## A7 antimony
GGA-PBE results
unit cell volume (hexagonal axes): 190.6 Å³
number of atoms in the cell: 6

## Ti2HgO2 in P4mm, No. 99
r2SCAN meta-GGA results
remark: doubtful: it relaxed to a cell whose proportions differ from the given one's by over 8%
unit cell volume: 81.12 Å³
number of atoms in the cell: 5

## Ag10SiGe in Imm2
r2SCAN meta-GGA results
unit cell volume: 409.5 Å³
number of atoms in the cell: 24
volume per atom: 17.06 Å³

## ZrTi4N2 in R-3m
r²SCAN+D4 results
unit cell volume (hexagonal axes, Z = 3): 290.6 Å³
volume per atom: 13.84 Å³

## Sr3PCl3 in Pm-3m, No. 221
PET-OMAD-S (machine-learned potential) results
unit cell volume: 211.1 Å³
number of formula units Z: 1
volume per atom: 30.16 Å³

## Al4Te2SeS in Pm
MACE-MPA-0 (machine-learned potential) results
unit cell volume: 233.0 Å³
number of formula units Z: 1

## CaZn5Te6 in P3m1, No. 156
MACE-MPA-0 (machine-learned potential) results
unit cell volume (12 atoms): 383.4 Å³

## inverse trirutile Cr2WO6 in P42/mnm
HSE06 hybrid DFT results
unit cell volume (Z = 2): 185.6 Å³

## PtCuAl2 in P2/m, No. 10
GGA-PBE results
unit cell volume: 57.50 Å³
number of formula units Z: 1

## Ti3Mo in Immm
r2SCAN meta-GGA results
unit cell volume (Z = 2): 133.2 Å³
volume per atom: 16.66 Å³

## KOCN in Ima2
PBE0 results
unit cell volume (Z = 4): 265.9 Å³

## ceria (CeO2)
SevenNet-0 (machine-learned potential) results
unit cell volume: 163.2 Å³
number of formula units Z: 4

## Tl3LaO3 in C2/m, No. 12
r²SCAN+rVV10 results
unit cell volume (28 atoms): 616.6 Å³
volume per atom: 22.02 Å³

## Na2LiInSb2 in Ibam, No. 72
r²SCAN+rVV10 results
unit cell volume: 643.7 Å³
number of atoms in the cell: 24

## Dy2S3 in Pnma
HSE06+D3 results
unit cell volume (20 atoms): 407.6 Å³

## wurtzite InN in P63mc
DFT-LDA results
unit cell volume (Z = 2): 61.08 Å³